DFT results

Compound & Space group & Case & Method & Remark & Result & experiment \\
\hline
Cu$_{10}$Mn$_3$S$_8$ & Cc, #9 & - & r2SCAN meta-GGA & - & mass density 5.06 g/cm^3; energy relative to competing phases 30 meV/atom; energy of cohesion 3.89 eV atom⁻¹ & - \\
Ag & Amm2, #38 & no spin & r2SCAN+rVV10 & - & mass density 10.41 g/cm^3; energy of cohesion 3.13 eV atom⁻¹; total density of states (TDOS) at E$_F$ 0.253 per eV per atom & Ag (Fm-3m): density 10.53 g/cm³ (cast), cohesive energy 2.96 eV per atom (0 K) \\
LaFeO$_3$ perovskite & Pnma, #62 & - & r2SCAN meta-GGA & - & mass density 6.64 g/cm^3; energy relative to competing phases -70 meV/atom; energy of cohesion 6.21 eV atom⁻¹ & density 6.63 g/cm³ (orthorhombic) \\
Te$_2$S$_3$ & P2$_1$, #4 & - & r2SCAN+rVV10 & - & mass density 3.90 g/cm^3; energy relative to competing phases 21 meV/atom; energy of cohesion 2.83 eV atom⁻¹ & - \\
CdCoS2 & R3m & - & r2SCAN meta-GGA & - & mass density 4.52 g/cm^3; energy relative to competing phases 71 meV/atom; energy of cohesion 3.52 eV atom⁻¹ & - \\
LiV$_2$N$_3$ & C2/m, #12 & - & r2SCAN meta-GGA & - & mass density 5.02 g/cm^3; energy relative to competing phases 6 meV/atom; energy of cohesion 5.35 eV atom⁻¹; total density of states (TDOS) at E$_F$ 0.41 per eV per atom & - \\
TcP3 & Pnma & - & r2SCAN meta-GGA & - & mass density 5.14 g/cm^3; energy relative to competing phases -3 meV/atom; energy of cohesion 4.63 eV atom⁻¹ & - \\
TaAl$_3$ & R$\bar{3}$m, #166 & - & r2SCAN meta-GGA & - & mass density 6.51 g/cm^3; energy relative to competing phases 373 meV/atom; energy of cohesion 4.68 eV atom⁻¹; total density of states (TDOS) at E$_F$ 0.58 per eV per atom & TaAl3 (DO22, I4/mmm): cohesive energy 4.79 eV per atom (derived from heat of formation); TaAl3 (I4/mmm): density 7.02 g/cm³ (given as specific gravity) \\
AgHg$_2$GaSe$_4$ & I$\bar{4}$2m, #121 & - & r2SCAN+rVV10 & - & mass density 6.96 g/cm^3 & - \\
KInTe$_2$ & I4/mcm, #140 & - & r2SCAN+rVV10 & - & mass density 4.99 g/cm^3; energy relative to competing phases -91 meV/atom; energy of cohesion 3.01 eV atom⁻¹ & - \\
non-crystalline Hf$_{31.6}$Al$_{7.9}$O$_{31.5}$N$_{29}$ & - & - & r2SCAN+rVV10 & a learned potential made the glass & ρ 9.01 g/cm^3 & - \\
WMoSe$_4$ & P$\bar{6}$m2, #187 & - & r2SCAN+rVV10 & - & mass density 7.98 g/cm^3; energy relative to competing phases 1 meV/atom; energy of cohesion 4.89 eV atom⁻¹ & - \\
MnCrAlB$_2$ & C2/m, #12 & - & DFT (PBEsol) & - & mass density 5.731 g/cm^3; mean NN distance 1.992 Å; a 5.741 Å; b 5.771 Å; lattice parameter c 5.626 Å; cell angle beta (conventional cell) 104.8 degrees & - \\
AgBi$_2$Te$_4$ & R$\bar{3}$m, #166 & - & r2SCAN+rVV10 & - & mass density 7.88 g/cm^3; energy relative to competing phases 41 meV/atom; energy of cohesion 2.76 eV atom⁻¹; total density of states (TDOS) at E$_F$ 0.72 per eV per atom & - \\
Ag2HgSnTe2S2 & C2 & - & r2SCAN+rVV10 & - & mass density 6.29 g/cm^3; energy relative to competing phases 59 meV/atom; energy of cohesion 2.92 eV atom⁻¹ & - \\
HfP2S6 & Fdd2 & - & r2SCAN meta-GGA & - & mass density 2.89 g/cm^3; energy relative to competing phases -34 meV/atom; energy of cohesion 4.22 eV atom⁻¹ & - \\
non-crystalline silicon boron lanthanum oxide (Si$_{0.59}$B$_{0.23}$La$_{0.18}$O$_{1.795}$) & - & - & r2SCAN+rVV10 & a learned potential made the glass & ρ 2.978 g/cm^3; elastic modulus (E) 56.3 GPa; average cation coordination number 4.24; mean bond length 1.819 Å; ΔE$_{form}$ -3.01 eV atom⁻¹ & - \\
non-crystalline silicon sodium strontium yttrium oxide (Si$_{0.6}$Na$_{0.22}$Sr$_{0.11}$Y$_{0.07}$O$_{1.525}$) & - & - & r2SCAN+rVV10 & a learned potential made the glass & ρ 2.838 g/cm^3; elastic modulus (E) 58.710 GPa; average cation coordination number 4.746; mean bond length 2.036 Å; ΔE$_{form}$ -2.989 eV atom⁻¹ & - \\
Ta$_5$B$_{12}$ & R$\bar{3}$m, #166 & no spin & optB86b-vdW & - & mass density 10.72 g/cm^3; total density of states (TDOS) at E$_F$ 0.132 per eV per atom & - \\
Ca$_4$YSe$_5$ & I4/mmm, #139 & - & r2SCAN meta-GGA & - & mass density 4.20 g/cm^3; energy relative to competing phases 10 meV/atom; energy of cohesion 4.77 eV atom⁻¹; total density of states (TDOS) at E$_F$ 0.16 per eV per atom & - \\
PdSi$_3$ & R$\bar{3}$m, #166 & - & r2SCAN meta-GGA & - & mass density 4.43 g/cm^3; energy relative to competing phases 157 meV/atom; energy of cohesion 4.62 eV atom⁻¹; total density of states (TDOS) at E$_F$ 0.20 per eV per atom & - \\
V$_8$Ir & I4/mmm, #139 & - & r2SCAN meta-GGA & - & mass density 8.36 g/cm^3 & - \\
BaSrZn2Si2 & P4mm & - & r2SCAN meta-GGA & - & mass density 4.657 g/cm^3; mean NN distance 2.831 Å; a 4.421 Å; lattice parameter c 7.513 Å; mean interatomic distance between zinc and its 4 nearest neighbouring atoms 2.632 Å & - \\
amorphous Fe71B18Zr11 & - & - & r2SCAN meta-GGA & a learned potential made the glass & ρ 7.245 g/cm^3; ΔE$_{form}$ -0.009 eV atom⁻¹ & - \\
K3YF6 & P21/c & - & r2SCAN meta-GGA & - & mass density 2.88 g/cm^3; energy relative to competing phases 22 meV/atom; energy of cohesion 4.76 eV atom⁻¹ & - \\
CaTiInSi$_2$ & Cmc2$_1$, #36 & - & r2SCAN meta-GGA & - & mass density 4.16 g/cm^3; energy of cohesion 4.07 eV atom⁻¹; total density of states (TDOS) at E$_F$ 0.318 per eV per atom & - \\
Sr$_2$PdZn$_4$Ge$_3$ & P$\bar{4}$m2, #115 & - & r2SCAN meta-GGA & - & mass density 6.36 g/cm^3 & - \\
KSbO3-type Bi$_3$Os$_3$O$_{11}$ & - & - & DFT (PBEsol) & - & mass density 11.27 g/cm^3; energy relative to competing phases -13 meV/atom; total density of states (TDOS) at E$_F$ 0.44 per eV per atom & - \\
Mg$_3$WO$_6$ & P2$_1$/c, #14 & - & r2SCAN meta-GGA & - & mass density 5.74 g/cm^3; energy relative to competing phases 62 meV/atom; energy of cohesion 5.73 eV atom⁻¹ & - \\
GaReI$_6$ & P$\bar{1}$, #2 & - & r2SCAN+rVV10 & - & mass density 5.14 g/cm^3; energy relative to competing phases 20 meV/atom; energy of cohesion 2.76 eV atom⁻¹ & - \\
SrCa$_8$Rh$_2$ & C2/m, #12 & - & r2SCAN meta-GGA & - & mass density 2.53 g/cm^3 & - \\
AlIrO$_3$ & C2/m, #12 & - & r2SCAN meta-GGA & - & mass density 8.20 g/cm^3; energy relative to competing phases 240 meV/atom; energy of cohesion 5.69 eV atom⁻¹ & - \\